In2SbTe2 [#139] was studied in r2SCAN, where its density equals 6.70 g/cm³, its energy above competing phases equals 94 meV/atom, its cohesive energy equals 2.67 eV/atom and its states at Fermi level equals 0.46 per eV per atom.

Within r²SCAN+D3(BJ), w-AlN is found to have a mean electron mass of 0.31 m_e.

Within r2SCAN, FFeLi2O2 [#164] is found to have a largest spin moment on one atom of 4.120 μB.

Within time-dependent LDA, the Tc-Os compound TcOs3 [#194] is found to have a main peak of electron energy loss by TDDFT of 30.8 eV.